First-principles data

W2Al4Si (space group C2/m, no. 12); r2SCAN; E_hull (compound itself excluded from the hull) 25 meV/atom
GeIrO3 (space group Pm, no. 6); r2SCAN; E_hull (compound itself excluded from the hull) 85 meV/atom; DOS at E_F 0.24 per eV per atom